DFT results

Ir2Cu2Pd (space group R-3m, rhombohedral) by DFT-PBEsol → elastic constant C33 394.5 GPa, elastic constant C44 81.49 GPa, Poisson's ratio (Hill average) 0.308, longitudinal speed of sound in a polycrystal 5.048 km/s, transverse speed of sound in a polycrystal 2.657 km/s, elastic Debye temperature 373.8 K
TiAgAl (space group P63/mmc) by DFT-PBEsol → elastic constant C33 176.4 GPa, elastic constant C44 51.24 GPa, Poisson's ratio (Hill average) 0.290, longitudinal speed of sound in a polycrystal 5.681 km/s, transverse speed of sound in a polycrystal 3.091 km/s, elastic Debye temperature 406.2 K
brownmillerite Ca2Fe2O5 by BEEF-vdW → elastic constant C33 187 GPa, elastic constant C44 59.2 GPa, elastic constant C66 56.6 GPa
Ba6NiZn (space group P-31c, trigonal) by DFT-PBEsol → elastic constant C33 23.32 GPa, elastic constant C44 6.64 GPa, Poisson's ratio (Hill average) 0.263, longitudinal speed of sound in a polycrystal 2.240 km/s, transverse speed of sound in a polycrystal 1.271 km/s, elastic Debye temperature 116.2 K